DFT results

formula, space group, system, functional, remark, heat of formation [eV atom⁻¹]
Sn2GePb, P-6m2, -, DFT-PBEsol, -, 0.16
MnCoN₂, "P4̄m2, #115", 2/2 superlattice, RPA@r2SCAN, -, 0.05
RbCaNpCl6, P-31c, -, r2SCAN+U, -, -2.48
Rb₂MnInI₆, "P1̄, #2", -, r2SCAN+U+rVV10, -, -1.07
Hf₂ZnAl, "Amm2, #38", -, DFT (r2SCAN), -, -0.34
YGeS, "P4/nmm, #129", -, hybrid DFT (HSE06), -, -1.49
Cu3GaS4, I-42m, -, DFT (r2SCAN), -, -0.51
CuPdTe, P4/nmm, -, DFT-PBEsol, -, -0.16
Mg₂RhIn₃, "P6₃/mmc, #194", -, DFT (r2SCAN), -, -0.18
Tl2GeS4, P21/c, -, r2SCAN+rVV10, -, -0.40
ScPd₄InGa₂, "P4/mmm, #123", -, rev-vdW-DF2, doubtful: it includes the strain energy of another functional's geometry, -0.64
InSBr, P3m1, -, HSE06+D3(BJ), doubtful: it includes the strain energy of another functional's geometry, -0.96